Computed values

* TiC2N6H12F6 [C2/m]: r2SCAN+rVV10 isochoric heat capacity (50 K) 73 J/(mol K), isochoric heat capacity (100 K) 151 J/(mol K), isochoric heat capacity (200 K) 256 J/(mol K), isochoric heat capacity (298 K) 329 J/(mol K), isochoric heat capacity (600 K) 456 J/(mol K), isochoric heat capacity (1000 K) 535 J/(mol K)
* PdCaSb [Pnma]: r2SCAN energy above hull 0.0 meV/atom, cohesive energy 3.92 eV/atom, states at Fermi level 0.46 per eV per atom, unenhanced Sommerfeld coefficient 3.24 mJ/(mol K²), density 6.56 g/cm³, formation energy with spin-orbit coupling -1.010 eV/atom
* Al2Ir2FeMnNb2 [P-4m2]: PBEsol+DMFT electronic heat capacity coefficient γ 35.080 mJ/(mol K²)
* Ca2TaMoO6 [P21/c]: r2SCAN+U vibrational entropy (50 K) 9 J/(mol K), vibrational entropy (100 K) 44 J/(mol K), vibrational entropy (200 K) 127 J/(mol K), vibrational entropy (298 K) 198 J/(mol K), vibrational entropy (600 K) 350 J/(mol K), vibrational entropy (1000 K) 472 J/(mol K)
* SrCu [R-3m]: r2SCAN+rVV10 energy above hull 0.0 meV/atom, cohesive energy 3.09 eV/atom, states at Fermi level 0.47 per eV per atom, unenhanced Sommerfeld coefficient 2.22 mJ/(mol K²), density 4.10 g/cm³
* Pd5La2Ge [I4mm]: r2SCAN energy above hull 88 meV/atom, cohesive energy 4.83 eV/atom, states at Fermi level 0.14 per eV per atom, unenhanced Sommerfeld coefficient 2.56 mJ/(mol K²), density 9.03 g/cm³
* IrCrVSi [F-43m]: PBEsol+DMFT electronic heat capacity coefficient γ 5.296 mJ/(mol K²)
* Rh2PrGe2 [I4/mmm]: r2SCAN vibrational entropy (50 K) 16.0 J/(mol K), vibrational entropy (100 K) 56.5 J/(mol K), vibrational entropy (200 K) 124.5 J/(mol K), vibrational entropy (298 K) 170.0 J/(mol K), vibrational entropy (600 K) 254.5 J/(mol K), vibrational entropy (1000 K) 318.0 J/(mol K)